* Ge–Si–Te glass (21 at.% Ge, 40 at.% Si and 39 at.% Te): r2SCAN+rVV10 (remark: a learned potential made the glass; its conductivities tend to be high) amorphous limit of thermal conductivity (Cahill–Pohl) at room temperature 0.41 W/m·K, high-temperature limit of the Cahill-Pohl minimum thermal conductivity 0.42 W/m·K, v_L 3.30 km s⁻¹, shear wave velocity 1.89 km s⁻¹
* tetragonal CuInGa4Se8 (No. 111): r2SCAN+rVV10 electron band mass 0.13 m_e
* cubic YCu4Sn (No. 216): r²SCAN mean Bader charge on yttrium atoms 1.61 e, mean Bader charge on copper atoms -0.33 e, mean Bader charge on tin atoms -0.28 e
* LaY2Cu3 (P4/mmm): r²SCAN (remark: metallic, and in good metals electrons carry most of the heat) K/μ 2.28, compressional wave velocity 4.10 km s⁻¹, shear-wave speed c_s 2.15 km s⁻¹, mean sound speed 2.41 km s⁻¹, Debye temperature T_D 257 K, lower limit of lattice thermal conductivity 0.60 W/m·K